{"formula": "CaLa4Al5", "sg": "#123", "xc": "r2SCAN", "calcium 3d density of states at the Fermi energy per eV per calcium atom": 0.48, "lanthanum 5d density of states at the Fermi energy per eV per lanthanum atom": 0.67, "lanthanum 4f density of states at the Fermi energy per eV per lanthanum atom": 0.074, "aluminum 3p density of states at the Fermi energy per eV per aluminum atom": 0.35}
{"formula": "ZrTi3N", "sg": "#221", "xc": "r2SCAN", "zirconium 4d density of states at the Fermi energy per eV per zirconium atom": 1.13, "titanium 3d density of states at the Fermi energy per eV per titanium atom": 0.80, "nitrogen 2p density of states at the Fermi energy per eV per nitrogen atom": 0.019}
{"formula": "SrMgPd2Al", "sg": "#119", "xc": "r2SCAN", "strontium 4d density of states at the Fermi energy per eV per strontium atom": 0.43, "palladium 4d density of states at the Fermi energy per eV per palladium atom": 0.16, "aluminum 3p density of states at the Fermi energy per eV per aluminum atom": 0.62}
{"formula": "ZrRu6Al5", "sg": "#71", "xc": "r2SCAN", "zirconium 4d density of states at the Fermi energy per eV per zirconium atom": 0.20, "ruthenium 4d density of states at the Fermi energy per eV per ruthenium atom": 1.31, "aluminum 3p density of states at the Fermi energy per eV per aluminum atom": 0.18}
{"formula": "Hf2TiRh", "sg": "P4/mmm", "xc": "r2SCAN", "hafnium 5d density of states at the Fermi energy per eV per hafnium atom": 0.38, "titanium 3d density of states at the Fermi energy per eV per titanium atom": 0.45, "rhodium 4d density of states at the Fermi energy per eV per rhodium atom": 0.22}
{"formula": "La3Cu2Zn", "sg": "#123", "xc": "r2SCAN", "lanthanum 5d density of states at the Fermi energy per eV per lanthanum atom": 1.21, "lanthanum 4f density of states at the Fermi energy per eV per lanthanum atom": 0.12, "copper 3d density of states at the Fermi energy per eV per copper atom": 0.13, "zinc 3d density of states at the Fermi energy per eV per zinc atom": 0.028}
{"formula": "UPt2Ge2", "sg": "P4/nmm", "xc": "r2SCAN", "uranium 6d density of states at the Fermi energy per eV per uranium atom": 0.47, "uranium 5f density of states at the Fermi energy per eV per uranium atom": 0.65, "platinum 5d density of states at the Fermi energy per eV per platinum atom": 0.25, "germanium 4s density of states at the Fermi energy per eV per germanium atom": 0.043, "germanium 4p density of states at the Fermi energy per eV per germanium atom": 0.23}
{"formula": "Ca2MgIr3Ge4", "sg": "#115", "xc": "r2SCAN", "calcium 3d density of states at the Fermi energy per eV per calcium atom": 0.42, "iridium 5d density of states at the Fermi energy per eV per iridium atom": 0.64, "germanium 4s density of states at the Fermi energy per eV per germanium atom": 0.034, "germanium 4p density of states at the Fermi energy per eV per germanium atom": 0.49}
{"formula": "MoFeIr6", "sg": "#123", "xc": "r2SCAN", "molybdenum 4d density of states at the Fermi energy per eV per molybdenum atom": 0.48, "iron 3d density of states at the Fermi energy per eV per iron atom": 0.42, "iridium 5d density of states at the Fermi energy per eV per iridium atom": 0.55}
{"formula": "TiFePd4", "sg": "#65", "xc": "r2SCAN", "titanium 3d density of states at the Fermi energy per eV per titanium atom": 0.87, "iron 3d density of states at the Fermi energy per eV per iron atom": 0.74, "palladium 4d density of states at the Fermi energy per eV per palladium atom": 0.25}
{"formula": "NiRu2Al3", "sg": "#65", "xc": "r2SCAN", "nickel 3d density of states at the Fermi energy per eV per nickel atom": 0.18, "ruthenium 4d density of states at the Fermi energy per eV per ruthenium atom": 0.34, "aluminum 3p density of states at the Fermi energy per eV per aluminum atom": 0.11}
{"formula": "Ta14NbAl", "sg": "#65", "xc": "r2SCAN", "tantalum 5d density of states at the Fermi energy per eV per tantalum atom": 0.99, "niobium 4d density of states at the Fermi energy per eV per niobium atom": 0.83, "aluminum 3p density of states at the Fermi energy per eV per aluminum atom": 0.32}